Computed values

Task: estimate the r²SCAN result for As4Zn (P2_1/c, no. 14).
Answer: solar absorptance of an opaque sample 57 %, light transmittance τ_v of a 10 nm layer 25 %, spectral width of the hyperbolic regime 0.00 eV and average imaginary part of the interband relative permittivity (800–2500 nm) 4.4

Task: estimate the r²SCAN result for ZnGaAlSe4 (I-4) (at 600 K).
Answer: third-order force as a percentage of the second-order force for classical thermal displacements 25, four-phonon percentage of the total scattering rate of heat-carrying phonons 14 and percentage of κ_lat carried by phonon coherences 2

Q: What does r²SCAN, with independent particles give for Fe3Ge2Zr (P2_1/m, no. 11) (gap: HSE06, wavelength: 365, period: 100, width: 30, height: 150)?
A: The thin-film refractive index (n) at λ = 365 nm is 2.62 and the k (film, λ = 365 nm) is 2.33.

Task: estimate the r²SCAN result for Y3MgAg2 (P4/mmm).
Answer: Y 4d electron count per atom (filled states) 2.2, yttrium 4d band centre (filled states only, Fermi level at zero) -1.56 eV, Ag 4d electron count per atom (filled states) 9.7 and silver 4d band centre (filled states only, Fermi level at zero) -5.20 eV

Task: estimate the r²SCAN result for SrYNi2Ge4 (Amm2).
Answer: interband contribution to ε_2 at 3 eV 13 and interband contribution to ε_2 at 5 eV 9.0

Task: estimate the r²SCAN result for Sc4Zr (I4/m, no. 87).
Answer: heat of formation 0.07 eV/atom

Task: estimate the r²SCAN+rVV10 with HSE06 band edges result for the selenium self-interstitial (Se_i) in alpha-SeSn (Pnma, no. 62) (remark: further charges may be stable).
Answer: E_ZPL (hole capture, initial charge -2) 0.74 eV, reorganisation energy λ for hole capture by a centre of charge -2 0.28 eV, average phonon energy ⟨ħω⟩ for hole trapping at a defect of charge -2 14 meV, lower bound on the Huang–Rhys factor S for hole capture in charge state -2 20.2, classical activation barrier to radiationless hole capture at a centre of charge -2 0.19 eV and peak photon energy emitted if hole capture by the -2 charge state is radiative 0.46 eV

Q: What does r²SCAN give for a self-trapped hole polaron in AlCuSe4Zn2 (I-42m, no. 121) (remark: no self-trapped carrier was found)?
A: The self-trapping energy is 0.00 eV.

Task: estimate the HSE06 result for AlMn3Nb2 (10-10) (P6_3/mmc, no. 194) (12.5 Å film).
Answer: total magnetic moment per atom 1.14 Bohr magnetons per atom

Task: estimate the r²SCAN+rVV10 with HSE06 band edges result for the wolframite-type InNbO4(11-1)/orthorhombic BaNb2O6(001) interface.
Answer: valence band step from BaNb2O6 to InNbO4 -0.104 eV and conduction band step from BaNb2O6 to InNbO4 0.423 eV

Task: estimate the r²SCAN+rVV10 result for K3Y2NpTe6 (C2/m).
Answer: total magnetic moment per atom 0.33 Bohr magnetons per atom

Q: What does r²SCAN+U give for ZnGaVO4 (C2/m)?
A: The conduction-band effective mass is 3.80 m_e.